Calculated properties

compound, symmetry, case, theory, frequency at 50% cumulative lattice thermal conductivity [cm-1], frequency at 90% cumulative lattice thermal conductivity [cm-1]
hexagonal VSe (vanadium monoselenide), P63/mmc, evaluated at temperature T = 300 K, DFT (r2SCAN), 109, 175
monoclinic Mn2O14P4Si, C2/c, evaluated at temperature T = 300 K, r2SCAN+U, 62, 313
monoclinic CoCsF3, C2/m, evaluated at temperature T = 300 K, r2SCAN+U, 38, 169
triclinic CuF6Pt, P-1, evaluated at temperature T = 600 K, DFT (r2SCAN), 51, 158
orthorhombic K2O2Sn, P212121, evaluated at temperature T = 300 K, DFT (r2SCAN), 36, 150
orthorhombic Ge4Hf5, Pnma, evaluated at temperature T = 600 K, DFT (r2SCAN), 45, 92
tetragonal Bi2BrO4Sm, P4/mmm, evaluated at temperature T = 600 K, DFT (r2SCAN), 52, 306
Li2O2, Pnma, at 300 K, DFT (r2SCAN), 140, 271
chalcopyrite beryllium silicon nitride, -, evaluated at temperature T = 600 K, DFT (r2SCAN), 233, 530
monoclinic AgGaTe3Zn, Cm, evaluated at temperature T = 300 K, r2SCAN+rVV10, 25, 73
trigonal Be2CaP2, P-3m1, evaluated at temperature T = 600 K, DFT (r2SCAN), 146, 268
rhombohedral B2GeO6Sr, R-3, evaluated at temperature T = 600 K, DFT (r2SCAN), 73, 231
Mg2SiO4, Cmc21, at 300 K, DFT (r2SCAN), 121, 357
orthorhombic BaTa2O6 (barium metatantalate), Pbam, evaluated at temperature T = 600 K, DFT (r2SCAN), 100, 390
tetragonal BaGe2P2, P42mc, evaluated at temperature T = 300 K, DFT (r2SCAN), 30, 84
orthorhombic B3LaMgO7, Cmme, evaluated at temperature T = 600 K, DFT (r2SCAN), 143, 681